formula; symmetry; theory; result
Sr2ZrTiO6; I4/m; PET-OMat-S (machine-learned potential); cell volume V (20 atoms) 264.0 Å³
CuAuCrO5; Cmme; r2SCAN+U; cell volume V (Z = 4) 459.8 Å³
CaInGaBi; Pmmm; r2SCAN+rVV10; "cell volume V 102.6 Å³; number of atoms in the cell 4"
Na2TeO4; I4/mmm; r²SCAN; "cell volume V 180.9 Å³; number of formula units Z 2; volume per atom 12.92 Å³"
Ba8Bi16O47S; Cm; HSEsol; "cell volume V (Z = 2) 2448 Å³; volume per atom 17.00 Å³"
PtCo3Si8; Cmmm; GFN1-xTB (tight binding); "cell volume V 350.2 Å³; number of atoms in the cell 24; volume per atom 14.59 Å³"
Ga7Te10; R32; r2SCAN+rVV10; "cell volume V (hexagonal axes, Z = 6) 3207 Å³; volume per atom 31.44 Å³"
ZrGaSi2; Cmcm; r²SCAN; "cell volume V 2803 Å³; number of atoms in the cell 160"
Rb4BeSb2; R-3m; r2SCAN+rVV10; "cell volume V (hexagonal axes) 926.7 Å³; number of formula units Z 3"
Ba2In2Sn2As; C2/m; r²SCAN; cell volume V (Z = 2) 461.4 Å³
Ag2FeCuP2O8; P-4; PBEsol; "cell volume V 183.1 Å³; number of formula units Z 1; volume per atom 13.08 Å³"
Li2YSbS4; C2; HSE06; cell volume V (Z = 2) 331.2 Å³
Ag2N2C2SO; Pm; SevenNet-l3i5+D3(BJ) (machine-learned potential); cell volume V (Z = 1) 135.3 Å³
Mg5CdSn3; P3m1; r²SCAN; cell volume V (Z = 1) 232.7 Å³
KAgNiF6; F-43m; r²SCAN; cell volume V (36 atoms) 478.8 Å³
Ba2CuZn; Amm2; PBEsol; "cell volume V 256.0 Å³; number of atoms in the cell 8; volume per atom 32.00 Å³"